First-principles data

According to HSE06, CoAu₃Sn₄ intermetallic (P3̄m1) has a bulk modulus K of 100 GPa.
At the r²SCAN level, Ag3 S8 Sb1 Y3 (R3̄m) shows a bulk modulus K of 61 GPa.